First-principles data

According to G0W0 from HSE06 with spin-orbit coupling, Bi4Te5Se (space group P2/m, monoclinic) (start: HSE06) has a margin of the class by G0W0 of 0.38 eV, an inversion energy by G0W0 (negative if inverted) of -0.38 eV and a lasting inversion energy by G0W0 of -0.38 eV.